S on O's site next to interstitial Na in alpha-quartz SiO2 (P3221) was studied in r2SCAN (remark: the host may rearrange around Na_i(-1)), where its Eb (S_O[0] + Na_i[−] -> (S_O-Na_i)[−], > 0 is attractive) equals 1.11 eV.

Lu on Hf's site next to Y on Hf's site in monoclinic HfO2 (P21/c) was studied in PBE0, where its Eb (Lu_Hf[0] + Y_Hf[0] -> (Lu_Hf-Y_Hf)[0], > 0 is attractive) equals 1.09 eV and its Eb (Lu_Hf[−] + Y_Hf[−] -> (Lu_Hf-Y_Hf)[2−], > 0 is attractive) equals -0.19 eV.

O on C's site next to a vacancy of Si in 3C-SiC (F-43m) was studied in HSE06 (remark: v_Si can rearrange into a lower defect), where its Eb (EF at midgap, > 0 is attractive) equals 3.26 eV, its Eb (EF at the CBM, > 0 is attractive) equals 4.31 eV and its Eb (neutral pair from neutral constituents, > 0 is attractive) equals 5.09 eV.

A Ge atom occupying a Zr lattice site paired with a Si atom occupying a Zr lattice site (GeZr–SiZr) in baddeleyite (ZrO2) was studied in HSE06 (remark: a level of Ge_Zr–Si_Zr may be missing), where its Eb (Ge_Zr[0] + Si_Zr[+] -> (Ge_Zr-Si_Zr)[+], > 0 is attractive) equals 0.55 eV, its Eb (Ge_Zr[0] + Si_Zr[0] -> (Ge_Zr-Si_Zr)[0], > 0 is attractive) equals 0.47 eV and its Eb (Ge_Zr[2−] + Si_Zr[0] -> (Ge_Zr-Si_Zr)[2−], > 0 is attractive) equals 0.63 eV.